r²SCAN, intrinsic part, bands filled at 300 K gives cubic Be2 C1 Ga1 Ta3 (F-43m, #216) a spin Hall conductivity in r2SCAN with the spin along its own flow of 0 ħ/e S/cm and a spin Hall conductivity in r2SCAN of -1617 ħ/e S/cm.
r²SCAN+U+rVV10 predicts that Cs2RbVCl6 (Fm-3m) has an energy of formation of -2.01 eV/atom.
r²SCAN+rVV10 predicts that rhombohedral Br8 In2 Na1 Tl1 (R32, #155) has a mean Bader basin volume (Na) of 10.5 Å³, a mean Bader basin volume (Tl) of 36.3 Å³, a mean Bader basin volume (In) of 18.8 Å³ and a mean Bader basin volume (Br) of 39.2 Å³.
r²SCAN gives MnFe3 (P-6m2) a volume of 12.9 Å³/atom.